Simulation summary

Task: estimate the r2SCAN meta-GGA result for Cs2PbSe2O8 (R-3m).
Answer: unit cell volume (hexagonal axes, Z = 3) 701.4 Å³

Q: What does r2SCAN+rVV10 give for CuAg2P (Cmmm)?
A: The unit cell volume (160 atoms) is 2720 Å³.

Q: What does PET-OMAD-S (machine-learned potential) give for Mo4AlSnC2 (P-6m2)?
A: The unit cell volume is 110.4 Å³ and the number of atoms in the cell is 8.

Task: estimate the MACE-MPA-0 (machine-learned potential) result for Zr2Ge2TeO (P4mm).
Answer: unit cell volume 112.0 Å³ and number of formula units Z 1

Task: estimate the SCAN+rVV10 result for AlScRb2F4Cl4 (I4/mmm).
Answer: unit cell volume 496.5 Å³ and number of atoms in the cell 24

Q: What does mBEEF give for MgSnC2N4 (R-3m)?
A: The unit cell volume (hexagonal axes, Z = 3) is 323.2 Å³.

Q: What does DFT-LDA give for PbSbAsO6 (P-31c)?
A: The unit cell volume (Z = 2) is 239.7 Å³.

Q: What does DFT-LDA give for W2IrPt (P4/mmm)?
A: The unit cell volume (Z = 1) is 58.54 Å³.

Task: estimate the r2SCAN meta-GGA result for InAlK2Te4 (I-42m).
Answer: unit cell volume (16 atoms) 544.7 Å³ and volume per atom 34.04 Å³

Q: What does DFT (PBEsol) give for In4S5Te (C2/m)?
A: The unit cell volume is 483.5 Å³ and the number of formula units Z is 2.

Task: estimate the r2SCAN+rVV10 result for AgTcCl5 (P-1).
Answer: unit cell volume 359.0 Å³ and number of atoms in the cell 14

Q: What does r2SCAN+rVV10 give for Sn2PbRa2S5 (Pc)?
A: The unit cell volume is 623.0 Å³ and the number of atoms in the cell is 20.

Q: What does PET-OMat-S+D3(BJ) (machine-learned potential) give for HgNa2I4 (P-42m) (remark: doubtful: it relaxed to a cell whose proportions differ from the given one's by over 8%)?
A: The unit cell volume is 274.7 Å³ and the number of formula units Z is 1.

Q: What does DFT (PBEsol) give for InScN2 (P4/mmm)?
A: The unit cell volume is 47.76 Å³ and the number of atoms in the cell is 4.

Q: What does PET-OMat-S+D3(BJ) (machine-learned potential) give for SnZn4Ge3N8 (P1)?
A: The unit cell volume (16 atoms) is 191.8 Å³ and the volume per atom is 11.99 Å³.

Task: estimate the r2SCAN meta-GGA result for BaC4 (Cmcm).
Answer: unit cell volume (Z = 4) 301.2 Å³ and volume per atom 15.06 Å³

Q: What does r2SCAN meta-GGA give for AuPdHf (P4/nmm)?
A: The unit cell volume is 105.4 Å³, the number of formula units Z is 2 and the volume per atom is 17.57 Å³.

Task: estimate the r2SCAN-L result for In2SbGaAlAs5 (Cm).
Answer: unit cell volume 539.7 Å³ and number of formula units Z 2

Q: What does PET-OMAD-S (machine-learned potential) give for Ga3InN3As (P3m1)?
A: The unit cell volume (8 atoms) is 119.0 Å³.

Q: What does SOGGA11 give for Al5NiCoTa (Pmm2)?
A: The unit cell volume (Z = 1) is 116.7 Å³ and the volume per atom is 14.59 Å³.

Q: What does r2SCANh give for InMgNO (Pmc2_1)?
A: The unit cell volume (Z = 2) is 110.4 Å³.

Q: What does r2SCAN+rVV10 give for elpasolite GdNaCs2Br6?
A: The unit cell volume (Z = 4) is 1428 Å³.

Q: What does r2SCAN meta-GGA give for Co12Ca2As7 (P-6)?
A: The unit cell volume (21 atoms) is 279.5 Å³.

Q: What does PET-MAD-S 1.6 (machine-learned potential) give for SnZrPb2O6 (Fm-3m)?
A: The unit cell volume is 557.5 Å³, the number of formula units Z is 4 and the volume per atom is 13.94 Å³.

Q: What does DFT-LDA give for GeGa2S4 (R-3m)?
A: The unit cell volume (hexagonal axes, Z = 3) is 382.2 Å³ and the volume per atom is 18.20 Å³.

Q: What does DFT (PBEsol) give for W4InAlCu2O16 (C2)?
A: The unit cell volume is 526.3 Å³ and the number of atoms in the cell is 48.

Q: What does r2SCAN meta-GGA give for La6GeBi2 (Amm2)?
A: The unit cell volume (Z = 2) is 593.8 Å³.

Q: What does r2SCAN+rVV10 give for Pd3Au6Sn (Cmmm)?
A: The unit cell volume (20 atoms) is 333.6 Å³.

Q: What does r2SCAN meta-GGA give for In4PdCe (Cmcm)?
A: The unit cell volume is 571.0 Å³, the number of formula units Z is 4 and the volume per atom is 23.79 Å³.

Task: estimate the DFT (PBEsol) result for Pt2GeSn (Pmmn).
Answer: unit cell volume (8 atoms) 147.4 Å³

Q: What does PET-OMat-S (machine-learned potential) give for Cd4SSe2Te (R3m)?
A: The unit cell volume (hexagonal axes) is 730.9 Å³ and the number of formula units Z is 3.

Q: What does r2SCAN+rVV10 give for PdLi6Br8 (Fm-3m)?
A: The unit cell volume (60 atoms) is 1282 Å³.